r2SCAN+rVV10 run on tetragonal HfSiS(001)/fcc Cu(110), fit 3 finished: work of separation = 1.35 J/m², shortest distance across = 2.30 Å, contact potential = 0.235 eV